First-principles data

Fr₂K₂OI₂ in I4/mmm by DFT-r2SCAN -> unit-cell volume (14 atoms) 587.8 Å³
anti-K2NiF4-type Ca₄Bi₂O by r²SCAN+rVV10 -> unit-cell volume 365.3 Å³, number of atoms in the cell 14
Ga2Al3P4As in R3m by PET-MAD-S 1.6 (machine-learned potential) -> unit-cell volume (hexagonal axes, 30 atoms) 626.7 Å³
Mg6ZrO8 in Fm-3m by rigid-ion Morse (force field) -> unit-cell volume (Z = 4) 651.8 Å³
CdZn₃Se₂Te₂ in Pm by DFT-PBEsol -> unit-cell volume 211.2 Å³, number of formula units Z 1
YZr₂TaO₈ in P2/c by DFT-HSE06 -> unit-cell volume (Z = 2) 282.5 Å³, volume per atom 11.77 Å³
rock-salt scandium(III) nitride in Fm-3m by DFT-r2SCAN -> unit-cell volume (8 atoms) 91.60 Å³
Cr2B in Fddd by DFT-r2SCAN -> unit-cell volume 452.6 Å³, number of formula units Z 16
InAl₄As₂Sb₃ in Cm by DFT-PBEsol -> unit-cell volume 546.8 Å³, number of formula units Z 2
La₂NbPt₃Ge₄ in P-4m2 by DFT-r2SCAN -> unit-cell volume 198.8 Å³, number of atoms in the cell 10
Li₄CuAsBrCl in Imm2 by rev-vdW-DF2 -> unit-cell volume 353.5 Å³, number of formula units Z 2, volume per atom 22.09 Å³
CaSbIO₇ in Imma by r²SCAN+rVV10 -> unit-cell volume 551.2 Å³, number of atoms in the cell 40, volume per atom 13.78 Å³
MoMnFeAl in P4mm by DFT-PBEsol -> unit-cell volume (Z = 1) 49.06 Å³
CsPF6 in P63/mmc by r²SCAN0 -> unit-cell volume 268.3 Å³, number of formula units Z 2, volume per atom 16.77 Å³
WPt₅ in P4/mmm by optB88-vdW -> unit-cell volume 94.83 Å³, number of atoms in the cell 6
KTaS3 in Pm-3m by DFT-PBE -> unit-cell volume (5 atoms) 114.9 Å³
Ti₃CuZn₂ in P4mm by DFT-PBEsol -> unit-cell volume (Z = 1) 87.70 Å³
CsCa₄As₃ in P4/mmm by SCAN+rVV10 -> unit-cell volume 283.0 Å³, number of formula units Z 1, volume per atom 35.37 Å³
Zn₄Si in I4/m by DFT-PBEsol -> unit-cell volume (Z = 2) 143.8 Å³
Ti₁₂MnC₆ in R-3 by DFT-r2SCAN -> unit-cell volume (hexagonal axes) 766.6 Å³, number of atoms in the cell 57, volume per atom 13.45 Å³
LiPaO3 in R-3 by r²SCAN+rVV10 -> unit-cell volume (hexagonal axes, 30 atoms) 408.3 Å³
LiTlCa₂O₄ in I4/mmm by DFT-r2SCAN -> unit-cell volume 208.2 Å³, number of atoms in the cell 16
TiBe₈Sn₇As₁₆ in I-4 by r²SCANh -> unit-cell volume (64 atoms) 1400 Å³
NiAlP in F-43m by DFT-PBEsol -> unit-cell volume (Z = 4) 160.0 Å³